Mg11Pt4In9 (Cmmm) by DFT (r2SCAN) → DOS at the Fermi level (SOC included) 0.32 per eV per atom
BiAlTaO6 (P312) by DFT (r2SCAN) → DOS at the Fermi level (SOC included) 0.31 per eV per atom
Mn2Ni9Te (P4/mmm) by DFT (r2SCAN) → DOS at the Fermi level (SOC included) 0.46 per eV per atom
Ba7BiS5 (Cmcm) by r²SCAN+rVV10 → DOS at the Fermi level (SOC included) 0.21 per eV per atom
MgPt2Sc (P4/mmm) by DFT (r2SCAN) → DOS at the Fermi level (SOC included) 0.30 per eV per atom, SOC-corrected cohesive energy 5.11 eV atom⁻¹
MnCr2IrO8 (Cmmm) by r²SCAN+U → DOS at the Fermi level (SOC included) 0.27 per eV per atom
CuMn4PaS8 (R3m) by DFT (r2SCAN) → DOS at the Fermi level (SOC included) 0.36 per eV per atom
Cs3Pu3S8Sn (R-3m) by r²SCAN+rVV10 → DOS at the Fermi level (SOC included) 0.57 per eV per atom
CoNi2Ta (Pmmn) by DFT (r2SCAN) → DOS at the Fermi level (SOC included) 0.40 per eV per atom, SOC-corrected cohesive energy 5.59 eV atom⁻¹
Sr4GaBi4 (P42/nmc) by r²SCAN+rVV10 → DOS at the Fermi level (SOC included) 0.33 per eV per atom
HfIrRuZr (F-43m) by DFT (r2SCAN) → DOS at the Fermi level (SOC included) 0.52 per eV per atom, SOC-corrected cohesive energy 6.87 eV atom⁻¹
Ca5Ir19P12 (P-62m) by DFT (r2SCAN) → DOS at the Fermi level (SOC included) 0.28 per eV per atom, SOC-corrected cohesive energy 5.56 eV atom⁻¹